Calculated properties

compound, symmetry, theory, remark, result
costibite CoSSb, Pmn21, r²SCAN, -, volume of the conventional unit cell (Z = 2) 102.1 Å³
Fe3TiN4, I-42m, PBEsol, -, unit-cell volume 155.7 Å³; number of formula units Z 2
zirconium platinum sulfide Zr3PtS8, R-3m, PBE, -, "conventional cell volume (hexagonal axes, Z = 3) 819.0 Å³"
hexagonal FeGe, P6/mmm, HSE06, -, unit cell volume (6 atoms) 93.68 Å³
Mg5GaSn, P4/mmm, HSE06, -, cell volume (Z = 1) 155.7 Å³
inverse spinel Co2SnO4, Imma, PBE, not the ground state, cell volume V (28 atoms) 332.3 Å³
barium rhodium selenide Ba6Rh2Se, Pnnm, r²SCAN, -, conventional cell volume (Z = 2) 790.0 Å³
scandium gallium aluminum nitride ScGa2Al5N8, P-42m, PBE, -, unit cell volume (16 atoms) 182.3 Å³; volume per atom 11.39 Å³
1T-VSe2, P-3m1, r²SCAN+rVV10, -, conventional cell volume (3 atoms) 61.59 Å³
RhB, I41md, PET-OMAD-S (machine-learned potential), -, unit cell volume (Z = 4) 80.57 Å³
CuLaOS, P4/nmm, optB88-vdW, -, volume of the conventional unit cell 135.9 Å³; number of atoms in the cell 8
CaGaHfLaO6, Pc, r²SCAN, -, volume of the unit cell 246.8 Å³; number of formula units Z 2